When GeSn (space group Cm, #8) is calculated with HSE06, the average volume per atom is 29 Å³ per atom.
When C<sub>24</sub>H<sub>32</sub>N<sub>6</sub>O<sub>2</sub>S<sub>4</sub> (space group P-1, #2) is calculated with r2SCAN+rVV10, the avg. Bader vol. (C) is 10.0 Å^3, the avg. Bader vol. (H) is 6.2 Å^3, the avg. Bader vol. (O) is 17.0 Å^3, the avg. Bader vol. (N) is 13.0 Å^3 and the avg. Bader vol. (S) is 29.2 Å^3.
When B<sub>4</sub>Co<sub>4</sub>Tb (space group P4<sub>2</sub>/nmc, #137) is calculated with r2SCAN, the bare plasma frequency ω<sub>pl</sub> is 2.20 eV, the Fermi-surface rms average of v<sub>F</sub> is 2.16 ×10⁵ m/s, the ρλ is 24.8 ×10⁻¹⁶ Ω m², the lowest Drude plasma frequency is 1.43 eV, the highest plasma frequency ω<sub>p</sub> in any direction is 2.50 eV and the product of bulk resistivity and mean free path (ρ<sub>0λ</sub>) along the optimal axis is 20.1 ×10⁻¹⁶ Ω m².
When HfMn<sub>4</sub>Nb<sub>3</sub> (space group P4/mmm, #123) is calculated with r2SCAN, the unscreened Drude plasma frequency ħω_p is 5.20 eV, the energy of the lowest-lying plasmon is 11.45 eV, the opaque-surface solar absorptance α<sub>sol</sub> is 41 %, the fraction of daylight transmitted by a 10-nm-thick film is 9 %, the width of the hyperbolic region is 0.00 eV and the mean imaginary part of the interband dielectric function from 800 to 2500 nm is 16.
When GaLa<sub>4</sub>Mg<sub>3</sub> (space group R-3m, #166) (pressure: 3 GPa) is calculated with PBEsol (remark: without LO-TO splitting), the highest-frequency Γ mode without LO–TO splitting is 227 cm-1.
We ran r2SCAN+rVV10 on Br<sub>4</sub>OsY<sub>4</sub> (space group C2/c, #15) (at 600 kelvin) and found that its a-axis lattice thermal conductivity of a single 100 nm grain is 0.57 W/mK, its b-axis lattice thermal conductivity of a single 100 nm grain is 0.57 W/mK and its phonon thermal conductivity in the c direction inside one 100 nm grain is 1.2 W/mK.
We ran r2SCAN on B<sub>7</sub>Co<sub>12</sub>Y<sub>2</sub> (space group P-6, #174) and found that its magnetisation μ<sub>0M</sub> is 0.12 T and its degree of spin polarisation at the Fermi energy is -31 %.
When interstitial H in chalcopyrite CuInS2 (space group I-42d) is calculated with r2SCAN with HSE06 band edges (remark: further charges may be stable), the (+/-) transition level above the valence band is 1.13 eV and the (+/-) transition level below the conduction band is 0.06 eV.
When Pm-3m LaZn(110) on Fd-3m C(110) is calculated with r2SCAN+rVV10 with HSE06 band edges (remark: this method failed a lab check: a barrier's change between two metals on one substrate), the Φ<sub>Bn</sub> is 4.18 eV and the Φ<sub>Bp</sub> is 1.13 eV.
We ran r2SCAN+rVV10 on BiSn<sub>4</sub> (space group P2<sub>1</sub>/c, #14) and found that its avg. Bader vol. (Sn) is 27.8 Å^3 and its avg. Bader vol. (Bi) is 32.1 Å^3.
We ran r2SCAN+rVV10 shifted to the HSE06 gap on C<sub>19</sub>H<sub>14</sub>O<sub>2</sub> (space group P-1, #2) and found that its index of refraction at 589 nm for light polarized 30° from the c-axis is 1.70, its refractive index n at 33° from [010] (λ = 589 nm) is 1.90 and its refractive index n at 63° from [010] (λ = 589 nm) is 1.98.
When MgO<sub>6</sub>PdSr<sub>3</sub> (space group R-3c, #167) (at 600 kelvin) is calculated with r2SCAN, the κ<sub>L</sub>,a is 2.5 W/mK, the κ<sub>L</sub>,b is 2.5 W/mK and the κ<sub>L</sub> along c is 3.5 W/mK.
We ran r2SCAN on Al<sub>3</sub>TiV<sub>2</sub> (space group Cmmm, #65) and found that its 44 component of the elastic stiffness tensor in Voigt notation is 133 GPa, its 55 component of the elastic stiffness tensor in Voigt notation is 123 GPa and its 66 component of the elastic stiffness tensor in Voigt notation is 104 GPa.
When O<sub>4</sub>SmU (space group R-3m, #166) is calculated with HSE06 (remark: 4f levels left out), the calculated band gap is 2.7 eV.
We ran r2SCAN on the (310) surface of Bi2TiO5 (space group Cmc21) and found that its valence band maximum below the vacuum level is 7.0 eV.
When CoP<sub>4</sub>Ru<sub>3</sub>Y<sub>2</sub> (space group C222, #21) ((001) plane strained biaxially by +2%) is calculated with HSE06 (remark: without LO-TO splitting), the highest-frequency Γ mode without LO–TO splitting is 423 cm-1.